First-principles data

NbNi6Al [P-6m2, #187] was studied in DFT (r2SCAN), where its g(EF) equals 0.31 per eV per atom.

EuC2 [C2/c, #15] was studied in DFT (r2SCAN), where its g(EF) equals 0.63 per eV per atom.

Sr2YRh4Sb3 [P-4m2] was studied in DFT (r2SCAN), where its g(EF) equals 0.49 per eV per atom.

Pt2InAl [P63/mmc] was studied in DFT (r2SCAN), where its g(EF) equals 0.26 per eV per atom.

Within r2SCAN+rVV10, La3CoTe [P63/m, #176] is found to have a g(EF) of 0.63 per eV per atom.

Within DFT (r2SCAN), TbPdIn [P-62m, #189] is found to have a g(EF) of 0.82 per eV per atom.

V2Rh9Cu [P4/mmm, #123] was studied in DFT (r2SCAN), where its g(EF) equals 0.83 per eV per atom.

NpGa4 [Imma] was studied in DFT (r2SCAN), where its g(EF) equals 0.28 per eV per atom.

Within DFT (r2SCAN), YWGe3 [P63/mmc, #194] is found to have a g(EF) of 0.24 per eV per atom.

Th2OsZn [P21/m] was studied in DFT (r2SCAN), where its g(EF) equals 0.67 per eV per atom.

Nb2NiB2 [Cmmm, #65] was studied in DFT (r2SCAN), where its g(EF) equals 0.49 per eV per atom.

Within DFT (r2SCAN), CaYPtGa [Amm2] is found to have a g(EF) of 0.66 per eV per atom.

Within DFT (r2SCAN), Y3Ag3Ga8 [Immm, #71] is found to have a g(EF) of 0.21 per eV per atom.

Within DFT (r2SCAN), Fe2PtGa [P4/mmm, #123] is found to have a g(EF) of 0.55 per eV per atom.

YPdP [P63/mmc, #194] was studied in DFT (r2SCAN), where its g(EF) equals 0.33 per eV per atom.

YAgGa [Imm2, #44] was studied in DFT (r2SCAN), where its g(EF) equals 0.37 per eV per atom.